First-principles data

yttrium(III) borohydride (Fm-3c, cubic), B vacancy defect (Vac_B), in equilibrium with the host's decomposition products; r²SCAN with HSE06 band edges; formation energy at the VBM for charge state +1 -1.92 eV; formation energy at the VBM for charge state 0 2.85 eV; formation energy at the VBM for charge state -1 7.87 eV
Pd2Ni (Pnma, orthorhombic), ferromagnetic configuration; GGA-PBEsol; enthalpy of formation 0.0 eV per atom
YIrP (P-6m2, hexagonal); vdW-DF3-opt1; DOS within ~0.2 eV of EF 0.627 states/eV per atom; ⟨vF⟩ 4.833 10⁵ m/s; VRH shear modulus G 50.18 GPa; aggregate Young's modulus Y (VRH) 134.9 GPa; elastic stiffness constant C11 265.5 GPa; elastic stiffness constant C12 174.3 GPa
BaAl4O7(110) surface (C2/c, monoclinic), top layer AlO, then O; r²SCAN; surface energy per unit area 1.4 J m-2
Tl4GeS4(10-1) surface (Cc, monoclinic); r²SCAN+rVV10; surface energy per unit area 0.2 J m-2
CuPt2S4 (P2/m, monoclinic), Cu vacancy defect (Vac_Cu); r²SCAN with HSE06 band edges; (−/0) thermodynamic transition level above the valence band edge 0.03 eV; (−/0) thermodynamic transition level below the conduction band edge 0.87 eV
Y3AgIn5 (P-62m, hexagonal); r²SCAN; absorption cross section per particle volume (C_abs/V) for a small sphere immersed in water, 400 to 700 nm 13 μm²/μm³; absorption cross section per particle volume (C_abs/V) for a small sphere immersed in water, 700 to 1350 nm 4.8 μm²/μm³
CaPtGaSn (C2/m, monoclinic); r²SCAN; N(EF) including spin-orbit coupling 0.29 per eV per atom